{"formula": "hcp Ta", "xc": "DFT (PBE)", "unit cell volume [Å³]": 37.50, "number of atoms in the cell": 2}
{"formula": "δ-MoC", "xc": "DFT (r2SCAN)", "volume of the conventional unit cell (8 atoms) [Å³]": 82.87}
{"formula": "rocksalt SnTe", "xc": "LAK", "cell volume (8 atoms) [Å³]": 278.8}
{"formula": "Cu₃InSnSe₂", "sg": "R-3m", "xc": "DFT (r2SCAN)", "unit cell volume (hexagonal axes, 21 atoms) [Å³]": 405.7}
{"formula": "CaCd₂Sb₂", "sg": "P-3m1", "xc": "r²SCAN+rVV10", "volume of the unit cell [Å³]": 142.1, "number of formula units Z": 1}
{"formula": "GaAl₅N₃P₃", "sg": "P1", "xc": "DFT (PBEsol)", "cell volume (Z = 1) [Å³]": 177.7}
{"formula": "W₆O₁₅N", "sg": "Pm", "xc": "DFT (PBEsol)", "unit-cell volume [Å³]": 293.5, "number of atoms in the cell": 22, "volume per atom [Å³]": 13.34}
{"formula": "Ta₄GaC₂P", "sg": "P-6m2", "xc": "DFT (r2SCAN)", "cell volume (Z = 1) [Å³]": 111.0}